Computed values

Within optB88-vdW, Ba2O18Te3V4 (C2/c) is found to have a unit-cell volume (Z = 4) of 1632 Å³. Within r2SCAN+U+rVV10, FeHMnO3 (P-1) is found to have a unit-cell volume of 342.7 Å³ and a number of formula units Z of 6. NiCuZnAl (Cmm2) was studied in SG4, where its unit-cell volume equals 97.16 Å³, its number of formula units Z equals 2 and its volume per atom equals 12.15 Å³. PdPt2 (P-3m1) was studied in PBEsol, where its unit-cell volume equals 44.76 Å³ and its number of formula units Z equals 1. Within PBE, Ca3Ni7B2 (R-3m) is found to have a unit-cell volume (hexagonal axes, Z = 3) of 489.2 Å³ and a volume per atom of 13.59 Å³. TaNbO2Br4I2 (Cm) was studied in HSE06+D3(BJ), where its unit-cell volume equals 534.8 Å³ and its number of formula units Z equals 2. Within PBEsol, PtZnZr4 (C2/m) is found to have a unit-cell volume of 234.7 Å³, a number of atoms in the cell of 12 and a volume per atom of 19.56 Å³. B4N3P (P-43m) was studied in r2SCAN, where its unit-cell volume equals 58.67 Å³, its number of formula units Z equals 1 and its volume per atom equals 7.334 Å³. Cd5S4Te (R3m) was studied in SevenNet-0 (machine-learned potential), where its unit-cell volume (hexagonal axes, 30 atoms) equals 841.1 Å³. BaPdZn (P6_3/mmc) was studied in r2SCAN, where its unit-cell volume (Z = 2) equals 159.2 Å³ and its volume per atom equals 26.54 Å³. Li2MgO4Pb (Pmn2_1) was studied in r2SCAN, where its unit-cell volume equals 196.5 Å³ and its number of formula units Z equals 2. Within r2SCAN, Al5Co2 (P6_3/mmc) is found to have a unit-cell volume (Z = 4) of 377.4 Å³. Within PET-OMat-S (machine-learned potential), Cd4SSe3 (P-43m) is found to have a unit-cell volume (8 atoms) of 231.4 Å³ and a volume per atom of 28.92 Å³. Within r2SCAN, GeW3 (P4/nmm) is found to have a unit-cell volume of 124.3 Å³, a number of formula units Z of 2 and a volume per atom of 15.54 Å³. Within SevenNet-l3i5 (machine-learned potential), AgBO2 (I-42d) is found to have a unit-cell volume (Z = 4) of 152.8 Å³. C8H9N3O2S2 (P-1) was studied in BEEF-vdW, where its unit-cell volume equals 541.5 Å³, its number of formula units Z equals 2 and its volume per atom equals 11.28 Å³.